First-principles data

hexagonal ZnTe (P6₃mc) / AMSET without the carriers' screening of phonons (r2SCAN's bands fitted to HSE06's, with spin-orbit coupling) / Seebeck coefficient calculated with AMSET at 600 K and an electron concentration of 10¹⁹ cm⁻³ -147 μV K⁻¹ / intrinsic electron–polar-phonon scattering rate at 600 K 46.7 per ps
monoclinic Hg₂Se₅ (C2), temperature: 600, bands: hse06, carriers: electrons, doping: 19 / AMSET without the carriers' screening of phonons (r2SCAN's bands fitted to HSE06's, with spin-orbit coupling) / Seebeck coefficient calculated with AMSET at 600 K and an electron concentration of 10¹⁹ cm⁻³ -478 μV K⁻¹